compound & symmetry & case & functional & remark & result \\
\hline
NiCu8 & I4/mmm & - & PET-OMat-S (machine-learned potential) & - & frequency of the lowest Γ-point optical mode (negative values denote imaginary frequencies) 146.9 cm-1 \\
CaVO2 & R-3m, rhombohedral & - & r2SCAN+U & - & ρ 4.40 g/cm^3; energy relative to competing phases 26 meV atom⁻¹ \\
RbAgI2 & Cmcm, orthorhombic & - & r2SCAN+rVV10 & - & E above hull 23 meV atom⁻¹; cohesive energy 2.71 eV/atom; ρ 4.67 g/cm^3; formation energy with SOC -0.967 eV/atom \\
YScGe2 & Pmc21 & (010) surface, 16.7 Å film & PET-OMAD-S (machine-learned potential) & - & surface energy 1.5 J m-2 \\
SrCdBiF & P4/nmm, tetragonal & [110] axis strained uniaxially by +2% & PBEsol & - & frequency of the lowest Γ-point optical mode (negative values denote imaginary frequencies) 34.52 cm-1 \\
K2MgCr2O8·2H2O & P-1 & - & r2SCAN & - & O–H nearest-neighbor distance 0.98 angstrom; Cr–O nearest-neighbor distance 1.60 angstrom; Mg–O nearest-neighbor distance 2.05 angstrom; K–O nearest-neighbor distance 2.72 angstrom \\
Ca3LaTe4 & Cmmm, orthorhombic & - & r2SCAN+rVV10 & metallic, and in good metals electrons carry most of the heat & bulk-to-shear modulus ratio 1.67; speed of sound (longitudinal) 4.09 km s⁻¹; speed of sound (transverse waves) 2.36 km s⁻¹; average speed of sound 2.62 km s⁻¹; Θ_D 245 K; minimal lattice thermal conductivity (k_min) 0.48 W m-1 K-1 \\
Cu0.75Ag2.25PSe4 & Pmn21 & random alloy & r2SCAN & - & mean Cu–Se NN distance 2.44 angstrom; mean Ag–Se NN distance 2.67 angstrom \\
amorphous Ge37Sb14Te49 & - & - & r2SCAN+rVV10 & a learned potential made the glass & specific heat capacity in the harmonic approximation at 100 K 0.186 kJ/(kg K); specific heat capacity in the harmonic approximation at 150 K 0.209 kJ/(kg K); specific heat capacity in the harmonic approximation at 200 K 0.219 kJ/(kg K); specific heat capacity in the harmonic approximation at 250 K 0.225 kJ/(kg K); specific heat capacity in the harmonic approximation at room temperature 0.227 kJ/(kg K); specific heat capacity in the harmonic approximation at 400 K 0.230 kJ/(kg K) \\
Y3Ni2Ge3 & Cmcm & - & r2SCAN & - & plasma frequency 2.68 eV; r.m.s. Fermi speed 4.16 ×10⁵ m/s; ρ_0λ product 30.1 ×10⁻¹⁶ Ω m²; minimum plasma frequency 2.11 eV; maximum plasma frequency 3.24 eV; product of bulk resistivity and mean free path (ρ_0λ) along the optimal axis 21.9 ×10⁻¹⁶ Ω m² \\
AgBi3O2(PO4)2 & P1 & C on O's site, site 1a at 0.21 0.51 0.73 & r2SCAN with HSE06 band edges & further charges may be stable & full width at half maximum of the emission band at room temperature for electron capture at charge -1 0.60 eV \\
CsK2Cl3 & P-3m1, trigonal & - & N12 & - & calculated E_g (direct) 5.173 eV \\
SrCaPtZn & F-43m, cubic & - & r2SCAN & - & enthalpy of formation -0.5 eV/atom \\
Al6Te2Se3S & P3m1, trigonal & (0001) plane strained biaxially by -1% & HSE06+D3 & - & electron band mass 0.46 m_0 \\
TaW5Cr & Fmm2, orthorhombic & - & MACE-MPA-0 (machine-learned potential) & - & bulk modulus K 338 GPa \\
Y3CuAu3 & Imm2, orthorhombic & - & r2SCAN & - & optical reflectivity R at 450 nm 43 %; optical reflectivity R at 550 nm 67 %; optical reflectivity R at 633 nm 66 %; optical reflectivity R at 650 nm 66 % \\
Ca2H3I & P-3m1, trigonal & - & r2SCAN shifted to the HSE06 gap & - & refractive index perpendicular to the c axis at 589 nm 2.26; index of refraction for c-polarized light (589 nm) 2.17 \\
non-crystalline Se0.472Te0.278Sb0.13Ga0.12 & - & - & a learned potential & - & mass density 5.167 g/cm^3; atomic density 32.103 atoms/nm³ \\
amorphous Si51H23N16C10 at 2.206 g/cm³ & - & - & r2SCAN+rVV10 & a learned potential made the glass & Young's modulus of elasticity 112 GPa; average bond distance 2.049 angstrom; energy of formation -0.164 eV/atom; pressure (−Tr(σ)/3) -1.0 GPa \\
Ag3InSn2 & Cmcm, orthorhombic & - & PBEsol & without LO-TO splitting & top zone-centre optical mode 185 cm-1 \\
CuZnO2 & I41/amd & - & PBEsol & doubtful & atomic volume 9 Å³/atom \\
C20H22CuO4 & P-1, triclinic & - & r2SCAN+rVV10 & - & electron m* at 4° relative to [1−10] 32 m_0 \\
non-crystalline Ga0.38Sn0.33In0.29Ox & - & - & r2SCAN+rVV10 & a learned potential made the glass & specific heat capacity in the harmonic approximation at 500 K 0.473 kJ/(kg K); specific heat capacity in the harmonic approximation at 600 K 0.488 kJ/(kg K) \\
Cs2Sn3Sb2S10 & P21/c, monoclinic & for T = 300 K & r2SCAN+rVV10 & - & κ_L along a in a single 100 nm grain 0.43 W m-1 K-1; grain-interior phonon thermal conductivity parallel to b at 100 nm grain size 0.36 W m-1 K-1; lattice thermal conductivity along the c axis within a single 100 nm grain 0.65 W m-1 K-1 \\